Simulation summary

formula; space group; theory; remark; result
monoclinic BiTm2Na3Se6; C2/m, monoclinic; r2SCAN+rVV10; 4f levels left out; "energy above hull 4 meV/atom; density 6.02 g/cm³; formation energy with spin-orbit coupling -1.583 eV/atom"
C13H14Cl2SiZr; P-1; r2SCAN+rVV10; -; "electrons per atom (filled shells, Zr 4d) 2.4; electrons per atom (filled shells, Si 3p) 1.9; electrons per atom (filled shells, C 2p) 3.2; electrons per atom (filled shells, H 1s) 0.7; band centre from the valence band top (filled shells, H 1s) -5.63 eV; electrons per atom (filled shells, Cl 3p) 5.5"
trigonal SiSbH; P3m1, trigonal; TASK; -; hole mass (harmonic mean over directions) 0.224 m_e
tetragonal Rh3Li2As; P4/nmm, tetragonal; r²SCAN; -; "plasma energy in r2SCAN 5.59 eV; resistivity at 300 K of a square wire 8 nm wide in r2SCAN 18.8 μΩ cm; phonon-limited resistivity at 77 K by Ziman's formula in r2SCAN 1.22 μΩ cm; Drude lifetime of the electrons at 300 K in r2SCAN 19.9 fs; rise of the phonon-limited resistivity with temperature at 300 K in r2SCAN 0.369 % per K; ratio of the highest to the lowest resistivity by direction in r2SCAN 1.15"